* Hg2GeSe4 (I-42m), carriers: holes: PBEsol, with HSE06's band energies μh (best axis, full matrix elements) 120 cm²/(V s), basal-plane hole mobility (tetragonal, trigonal or hexagonal crystal) 120 cm²/(V s), μp ∥ c (uniaxial crystal) 72 cm²/(V s), weighted hole mobility μ(m*_DOS/me)^(3/2) 23 cm²/(V s), hole transport relaxation time τh 29 fs, magnitude of the thermoelectric power α for hole doping of 10¹⁸ cm⁻³ within that model 350 uV/K